MgZn5 (Cmmm)
functional: DFT (r2SCAN)
nearest-neighbour Zn–Zn distance: 2.66 Å
closest Mg–Zn contact distance: 2.79 Å

La2PdO2 (I4/mmm, No. 139)
functional: DFT (r2SCAN)
closest La–O contact distance: 2.36 Å
closest La–Pd contact distance: 3.45 Å

BaVWO6 (C2, No. 5)
functional: r2SCAN+U
closest V–O contact distance: 1.86 Å
closest W–O contact distance: 1.88 Å
closest Ba–O contact distance: 2.69 Å

BaGa2SnSe6 (C2/c, No. 15)
functional: r2SCAN+rVV10
closest Ga–Se contact distance: 2.37 Å
closest Sn–Se contact distance: 2.57 Å
closest Ba–Se contact distance: 3.23 Å

Yb2V2O7 (Fd-3m, No. 227)
functional: r2SCAN+U
closest V–O contact distance: 1.93 Å
closest Yb–O contact distance: 2.15 Å

CdPuF6 (Fm-3m, No. 225)
functional: DFT (r2SCAN)
closest Pu–F contact distance: 2.15 Å
closest Cd–F contact distance: 2.22 Å

Ni6CuZn (P-6m2)
functional: DFT (r2SCAN)
nearest-neighbour Ni–Ni distance: 2.44 Å
closest Ni–Cu contact distance: 2.48 Å
closest Ni–Zn contact distance: 2.48 Å

Ba8PdPtAg2 (P2/m, No. 10)
functional: DFT (r2SCAN)
closest Ba–Pt contact distance: 3.14 Å
closest Ba–Pd contact distance: 3.17 Å
closest Ba–Ag contact distance: 3.34 Å

C14H17ClN2 (P-1, No. 2)
functional: r2SCAN+rVV10
closest H–N contact distance: 1.05 Å
closest C–H contact distance: 1.08 Å
nearest-neighbour C–C distance: 1.39 Å
nearest-neighbour N–N distance: 1.45 Å
closest H–Cl contact distance: 2.06 Å

Ta6NbRh (Amm2, No. 38)
functional: DFT (r2SCAN)
closest Ta–Rh contact distance: 2.79 Å
closest Ta–Nb contact distance: 2.81 Å
nearest-neighbour Ta–Ta distance: 2.83 Å

ThV2Si2C (P4/mmm, No. 123)
functional: DFT (r2SCAN)
closest V–C contact distance: 2.04 Å
nearest-neighbour Si–Si distance: 2.41 Å
closest Th–C contact distance: 2.72 Å

K2BaHgAs2 (Pmc2_1, No. 26)
functional: r2SCAN+rVV10
closest Hg–As contact distance: 2.74 Å
closest K–As contact distance: 3.22 Å
closest Ba–As contact distance: 3.36 Å

Na2CaMg(PO4)2 (P21/c)
functional: DFT (r2SCAN)
closest P–O contact distance: 1.52 Å
closest Mg–O contact distance: 2.02 Å
closest Na–O contact distance: 2.25 Å
closest Ca–O contact distance: 2.35 Å

Ti4V3Ni5 (Amm2, No. 38)
functional: DFT (r2SCAN)
closest V–Ni contact distance: 2.31 Å
nearest-neighbour Ni–Ni distance: 2.35 Å
closest Ti–Ni contact distance: 2.75 Å
closest Ti–V contact distance: 2.76 Å

Ba7Nb6O21 (R-3m, No. 166)
functional: DFT (r2SCAN)
closest Nb–O contact distance: 1.85 Å
closest Ba–O contact distance: 2.69 Å

TlAsO2 (Cc, No. 9)
functional: r2SCAN+rVV10
closest As–O contact distance: 1.72 Å
closest Tl–O contact distance: 2.62 Å

La5GeBi2 (Pbam)
functional: r2SCAN+rVV10
closest La–Ge contact distance: 2.95 Å
closest La–Bi contact distance: 3.37 Å

BaAg2CuV2O8 (P-1, No. 2)
functional: DFT (r2SCAN)
closest V–O contact distance: 1.68 Å
closest Cu–O contact distance: 1.92 Å
closest Ag–O contact distance: 2.31 Å
closest Ba–O contact distance: 2.69 Å

LiSc3Ru2 (P4/mmm, No. 123)
functional: DFT (r2SCAN)
closest Sc–Ru contact distance: 2.69 Å
nearest-neighbour Li–Li distance: 3.22 Å

TlAgBeBr4 (P2_1/m, No. 11)
functional: r2SCAN+rVV10
closest Be–Br contact distance: 2.17 Å
closest Ag–Br contact distance: 2.67 Å
closest Tl–Br contact distance: 3.31 Å

Y2Te3 (R-3)
functional: r2SCAN+rVV10
closest Y–Te contact distance: 3.04 Å

Li4BiInO6 (C2, No. 5)
functional: DFT (r2SCAN)
closest Bi–O contact distance: 2.10 Å
closest Li–O contact distance: 2.13 Å
closest In–O contact distance: 2.17 Å

Nd3Zn11 (Immm, No. 71)
functional: DFT (r2SCAN)
nearest-neighbour Zn–Zn distance: 2.49 Å
closest Nd–Zn contact distance: 3.06 Å

Pd3SbO8 (R-3m)
functional: DFT (r2SCAN)
closest Pd–O contact distance: 2.00 Å
closest Sb–O contact distance: 2.02 Å

CsK2Al3F12 (R-3m, No. 166)
functional: DFT (r2SCAN)
closest Al–F contact distance: 1.75 Å
closest K–F contact distance: 2.62 Å
closest Cs–F contact distance: 2.81 Å

CsSrCo2Br8 (P-1, No. 2)
functional: r2SCAN+U+rVV10
closest Co–Br contact distance: 2.39 Å
closest Sr–Br contact distance: 3.03 Å
closest Cs–Br contact distance: 3.72 Å

BiCuF5 (C2/c, No. 15)
functional: DFT (r2SCAN)
closest Cu–F contact distance: 1.87 Å
closest Bi–F contact distance: 2.22 Å

Rb3In3RhO8 (R-3m)
functional: DFT (r2SCAN)
closest Rh–O contact distance: 2.04 Å
closest In–O contact distance: 2.18 Å
closest Rb–O contact distance: 2.84 Å

Nb12Au3Al (Pmmm, No. 47)
functional: DFT (r2SCAN)
nearest-neighbour Nb–Nb distance: 2.54 Å
closest Nb–Al contact distance: 2.86 Å
closest Nb–Au contact distance: 2.89 Å

Cs4LaAc3Te8 (R-3m)
functional: r2SCAN+rVV10
closest La–Te contact distance: 3.27 Å
closest Ac–Te contact distance: 3.34 Å
closest Cs–Te contact distance: 3.82 Å

Al2CS (P-4m2, No. 115)
functional: DFT (r2SCAN)
closest Al–C contact distance: 1.97 Å
closest Al–S contact distance: 2.35 Å

ZrO(SO4) (C2/c, No. 15)
functional: DFT (r2SCAN)
closest S–O contact distance: 1.45 Å
closest Zr–O contact distance: 1.92 Å